First-principles data

Fe5Al3 intermetallic (Im-3m) / PET-OMat-S (machine-learned potential) / cell volume (16 atoms) 186.2 Å³
magnesium titanium oxide (MgTi3O6) (R-3) / r2SCAN+U / conventional cell volume (hexagonal axes) 325.8 Å³ / number of formula units Z 3
ordered Sn0.25Si0.25Ge0.5 (Pmm2) / GFN1-xTB (tight binding) / cell volume V (4 atoms) 102.2 Å³
MgSnZn8O10 (P-4) / DFT-PBE / conventional cell volume 262.4 Å³ / number of atoms in the cell 20 / volume per atom 13.12 Å³